Ba3SeO6 [R-3] / r2SCAN / unit cell volume (hexagonal axes, Z = 3) 475.0 Å³ / volume per atom 15.83 Å³
Ti2GeC [R3m] / PET-OMat-S (machine-learned potential) / cell volume V (hexagonal axes) 162.0 Å³ / number of formula units Z 3
α-cristobalite GeO2 [P41212] / HSE06 / cell volume V 187.4 Å³ / number of atoms in the cell 12
calcite-type FeBO3 / vdW-DF3-opt2 / cell volume V (hexagonal axes) 267.6 Å³ / number of formula units Z 6
HfCl4 [P2/c] / PET-OMAD-S+D3(BJ) (machine-learned potential) / cell volume (10 atoms) 254.0 Å³
ZnPtRhSc [F-43m] / LDA / unit-cell volume (Z = 4) 232.2 Å³
NbLaO4 [Cmmm] / r2SCAN / unit cell volume 177.0 Å³ / number of atoms in the cell 12
InZnLu2 [I4/mmm] / PBEsol / unit-cell volume 177.2 Å³ / number of atoms in the cell 8
Nb3TiZr4Ge4 [I-42m] / PBEsol / conventional cell volume 432.9 Å³ / number of formula units Z 2
GeSi3O8 [Pmmm] / PET-OMAD-S (machine-learned potential) / volume of the conventional unit cell 98.97 Å³ / number of formula units Z 1
TaSiGe2 [P3m1] / PET-OMAD-S (machine-learned potential) / unit cell volume (Z = 1) 88.23 Å³
Hg3BeTe2S2 [Cmm2] / r2SCAN+SOC / conventional cell volume 430.2 Å³ / number of atoms in the cell 16
MgSe2 [I4/mmm] / LDA / unit cell volume (Z = 2) 123.6 Å³
MgZn3S4 [Pm-3m] / PBEsol / unit cell volume 129.7 Å³ / number of atoms in the cell 8
BiGaIr2Nb2 [I-42d] / r2SCAN / conventional cell volume (Z = 4) 469.2 Å³
inverse Heusler CoMn2Si / RPBE (remark: doubtful) / conventional cell volume (Z = 4) 181.8 Å³ / volume per atom 11.37 Å³
NaMnZnAs2 [I-4m2] / r2SCAN / volume of the conventional unit cell (Z = 2) 210.8 Å³
GaRu4 [I4/m] / PBEsol / volume of the conventional unit cell 135.1 Å³ / number of atoms in the cell 10
InScN2 [R3m] / LDA / unit cell volume (hexagonal axes) 174.7 Å³ / number of atoms in the cell 12
Pb2AgAu8 [C2/m] / PET-OMAD-S (machine-learned potential) / conventional cell volume (Z = 2) 430.7 Å³
Mn3Tl4Cl12 [Im-3m] / r2SCAN / volume of the unit cell (Z = 2) 976.2 Å³
GaIn2PAs2 [Imm2] / r2SCAN / unit cell volume 306.2 Å³ / number of atoms in the cell 12
Pd7PbBrF15 [R3] / r2SCAN0 / cell volume (hexagonal axes) 992.2 Å³ / number of atoms in the cell 72 / volume per atom 13.78 Å³
Co3Rb2S4 [Ibam] / r2SCAN / unit cell volume 820.4 Å³ / number of atoms in the cell 36
Ta3V5 [P4/mmm] / PET-OMAD-S (machine-learned potential) / unit cell volume (Z = 1) 117.8 Å³
Ni4NbTa [P-3m1] / PBEsol / unit cell volume 149.8 Å³ / number of formula units Z 2 / volume per atom 12.49 Å³
CaBr2 [Fm-3m] / PBEsol+D3(BJ) / cell volume V (Z = 4) 338.2 Å³ / volume per atom 28.18 Å³
GaMg3N [Pm-3m] / HSE06 / cell volume 77.94 Å³ / number of formula units Z 1
TaTiC2 [R-3m] / PBE / unit cell volume (hexagonal axes) 128.8 Å³ / number of formula units Z 3
Bi2Te2Se [P-3m1] / rev-vdW-DF2 / volume of the conventional unit cell (5 atoms) 167.9 Å³
PbNiH6 [R-3m] / r2SCAN / volume of the conventional unit cell (hexagonal axes, Z = 3) 218.9 Å³
InGe [P-1] / r2SCAN / unit cell volume 1824 Å³ / number of atoms in the cell 72 / volume per atom 25.34 Å³